Computed values

compound & symmetry & functional & result \\
\hline
RbSiH2 & C2 & optB88-vdW & unit cell volume 373.3 Å³; number of atoms in the cell 16 \\
Ni2AuAl4 & R-3m & r²SCAN+rVV10 & unit cell volume (hexagonal axes) 324.5 Å³; number of formula units Z 3 \\
MnReTa2 & Pmma & r2SCAN & unit cell volume 121.9 Å³; number of atoms in the cell 8; volume per atom 15.23 Å³ \\
Ni5Pt3CoFe3 & Pmmm & EAM (force field) & unit cell volume (12 atoms) 141.8 Å³ \\
AlGaN2 & Pmc2_1 & PBE & unit cell volume (8 atoms) 89.53 Å³ \\
beta-CuBr & P63mc & MACE-MPA-0 (machine-learned potential) & unit cell volume 95.22 Å³; number of atoms in the cell 4; volume per atom 23.80 Å³ \\
YAl3N4 & Cmmm & PBE & unit cell volume 162.4 Å³; number of atoms in the cell 16 \\
Au3MgLi2 & P4/mmm & r2SCAN & unit cell volume (Z = 1) 94.20 Å³ \\
NaHF & C2/m & PBEsol & unit cell volume (Z = 4) 148.4 Å³ \\
Pt5Ba & P6/mmm & optPBE-vdW & unit cell volume 120.3 Å³; number of atoms in the cell 6 \\
Sc5SeP4 & R-3m & PET-MAD-S 1.6 (machine-learned potential) & unit cell volume (hexagonal axes, Z = 3) 574.9 Å³ \\
KBaTe4 & P4/nbm & r2SCAN & unit cell volume 473.4 Å³; number of atoms in the cell 12 \\
TiNiLiO4 & Imma & r²SCAN+U & unit cell volume 282.8 Å³; number of atoms in the cell 28 \\
AgBiCdSe3 & C2/m & r²SCAN+rVV10 & unit cell volume (24 atoms) 572.2 Å³ \\
RbNaTa4O12 & F-43m & MACE-MPA-0 (machine-learned potential) & unit cell volume 1195 Å³; number of formula units Z 4 \\
AgBi2 & Cmcm & PET-OMat-S (machine-learned potential) & unit cell volume 353.8 Å³; number of formula units Z 4; volume per atom 29.48 Å³ \\